Simulation summary

When Bi₄Te₂O₁₆I₂Cl₂ (No. 9) is calculated with r²SCAN shifted to the HSE06 gap + SOC, the E_onset (direct absorption, α = 1/μm) is 3.91 eV, the calculated absorption onset energy minus bandgap is 0.00 eV, the E_onset (direct absorption, α = 10/μm) is 4.09 eV, the direct optical absorption coefficient α at λ = 589 nm is 0.00 per μm and the photovoltaic efficiency limit of a 0.5 μm film from direct optical transitions is 0.1 %. When AlPtCoTi (No. 216) is calculated with r2SCAN, the 3d-projected electron count per Ti site in the occupied bands is 2.9, the E_F-referenced center of mass of the occupied Ti 3d partial DOS is -2.74 eV, the 3d-projected electron count per Co site in the occupied bands is 7.8, the E_F-referenced center of mass of the occupied Co 3d partial DOS is -2.54 eV, the 5d-projected electron count per Pt site in the occupied bands is 8.9 and the E_F-referenced center of mass of the occupied Pt 5d partial DOS is -4.84 eV. When Y6Cu16Zn7 (Fm-3m) is calculated with r2SCAN, the shear modulus μ is 42 GPa and the E is 110 GPa. We ran r²SCAN+rVV10 on a MgTi₂O₅ (001)/Ga₂Te₅ (100) stack and found that its work of separation is 0.26 J/m², its shortest interatomic distance across the interface is 2.96 Å and its potential step due to the interface dipole is -0.06 eV. When Sc₄TeSe₃ (No. 47) is calculated with r2SCAN, the EFG V_zz (Te) is -4.19 ×10²¹ V/m² and the asymmetry parameter η of the Te EFG tensor is 0.93. We ran r2SCAN on BeLiFrF₄ (No. 14) and found that its E_hull is 0.0 meV atom⁻¹, its volumetric mass density is 4.67 g/cm³ and its heat of formation with spin-orbit effects included is -3.316 eV per atom. When Rh₇Ti (No. 225) is calculated with r2SCAN, the formation energy from the elements is -0.35 eV per atom. When PtPdBaO₆ (No. 149) (temperature: 600 K) is calculated with r2SCAN, the lattice thermal conductivity along the a axis within a single 100 nm grain is 3.1 W/mK, the b-axis lattice thermal conductivity of a single 100 nm grain is 3.1 W/mK and the intragrain lattice thermal conductivity along c for a grain size of 100 nm is 1.2 W/mK. When In₃AsSe₃ (No. 31) (temperature: 300 K) is calculated with r²SCAN+rVV10, the lattice thermal conductivity along the a axis within a single 100 nm grain is 3.3 W/mK, the b-axis lattice thermal conductivity of a single 100 nm grain is 0.88 W/mK and the intragrain lattice thermal conductivity along c for a grain size of 100 nm is 1.2 W/mK. When Bi₃Ca (No. 63) is calculated with r²SCAN+rVV10, the average atomic basin volume of calcium from Bader analysis is 15.5 Å³ and the average atomic basin volume of bismuth from Bader analysis is 36.7 Å³. When MgTe (F-43m) is calculated with PBEsol, the directionally averaged hole effective mass (harmonic mean) is 0.404 m_0. We ran r2SCAN on ZrFe (Cmcm) and found that its average Bader charge of Zr is 1.23 e and its average Bader charge of Fe is -1.23 e.